ordered Ge₀.₅Si₂Sn₀.₅C₂ in Imm2, #44; PET-OMat-S (machine-learned potential); unit cell volume 266.2 Å³; number of atoms in the cell 20
rock-salt SrS in Fm-3m; PBEsol; unit-cell volume (8 atoms) 213.4 Å³
Zn4TeSe3 in R3m; r2SCAN; volume of the conventional unit cell (hexagonal axes) 579.6 Å³; number of atoms in the cell 24
Al2HfN3 in P63mc; r2SCAN; volume of the conventional unit cell 133.2 Å³; number of formula units Z 2; volume per atom 11.10 Å³
PbSi₃CGe₃ in R3m, #160; PET-OMat-S (machine-learned potential); unit cell volume (hexagonal axes) 509.2 Å³; number of formula units Z 3
AgCu in P4/mmm, #123; EAM (force field); unit cell volume (2 atoms) 29.26 Å³; volume per atom 14.63 Å³
Na2YAuI6 in Fm-3m; revPBE; unit cell volume (Z = 4) 1739 Å³; volume per atom 43.48 Å³
Ti2Ag2NiCuZn2 in P-4m2; HSE06; conventional cell volume (Z = 1) 117.2 Å³
Ga4SiS4 in I-4; r2SCAN; volume of the unit cell (18 atoms) 395.6 Å³
chalcopyrite manganese germanium diarsenide; PBE0; conventional cell volume (Z = 4) 382.6 Å³; volume per atom 23.91 Å³
ordered Ba₀.₅Ca₀.₅ZrO₃ in P4/mmm, #123; MACE-MPA-0 (machine-learned potential); volume of the unit cell 149.0 Å³; number of atoms in the cell 10
SnGe2Si3N8 in Pm; PET-MAD-S 1.6 (machine-learned potential); conventional cell volume 166.4 Å³; number of formula units Z 1; volume per atom 11.88 Å³
Li₂BiSbSe₄ in R-3m, #166; r2SCAN+rVV10; volume of the conventional unit cell (hexagonal axes) 559.9 Å³; number of atoms in the cell 24
Cu9Zn2Ge in P4/mmm; r2SCAN; unit cell volume (Z = 1) 144.6 Å³
NbHfB₂ in Amm2, #38; vdW-DF-cx; unit-cell volume (8 atoms) 95.99 Å³
Be₂MnF₆ in C2/c, #15; r2SCAN+U+rVV10; unit cell volume 418.0 Å³; number of atoms in the cell 36
MnFe₂Ni₉ in P-3m1, #164; PBEsol; unit-cell volume 128.2 Å³; number of formula units Z 1
CsAgCl2 in Cmcm; PBEsol; conventional cell volume (16 atoms) 455.7 Å³
Ir₃Cd₃AlAs in Pmm2, #25; SevenNet-0 (machine-learned potential) (remark: doubtful: it relaxed to a cell whose proportions differ from the given one's by over 8%); cell volume V (8 atoms) 148.1 Å³; volume per atom 18.52 Å³
Hg₄MgSeTe₄ in R3m, #160; r2SCAN+D3(BJ)-ATM; volume of the unit cell (hexagonal axes) 1004 Å³; number of formula units Z 3
WOCl4 in I4; PBE; conventional cell volume 371.5 Å³; number of formula units Z 2
PbSi₃Ge₄ in Pm, #6; PBE; conventional cell volume (Z = 1) 195.9 Å³
Au₂InGaO₄ in Pnnm, #58; r2SCAN; cell volume 213.1 Å³; number of formula units Z 2
La₂GeSiO₇ in Cm, #8; MACE-MPA-0+D3(BJ) (machine-learned potential); unit cell volume 335.4 Å³; number of formula units Z 2; volume per atom 15.25 Å³
monoclinic AlGaO₃ in C2/m, #12; MACE-MPA-0 (machine-learned potential); unit cell volume (Z = 4) 203.1 Å³; volume per atom 10.16 Å³
Ti₅Al in Cmmm, #65; PBEsol; unit-cell volume (12 atoms) 196.1 Å³
BaIn₂Te₃Se in C2, #5; HSE06; unit cell volume 516.4 Å³; number of formula units Z 2
Hf5NiSb3 in P63/mcm; r2SCAN; unit cell volume (18 atoms) 359.3 Å³
MnAu4 in I4/m; PBE; unit-cell volume (10 atoms) 172.8 Å³
Sr₂ZrGeO₆ in P6₃/mmc, #194; r2SCAN; unit cell volume 521.2 Å³; number of formula units Z 4; volume per atom 13.03 Å³
Li₂TiBr₆ in P-31m, #162; r2SCAN+rVV10; unit cell volume 217.3 Å³; number of atoms in the cell 9
CdMg₃O₄ in P-4m2, #115; PBE; unit cell volume 106.4 Å³; number of formula units Z 1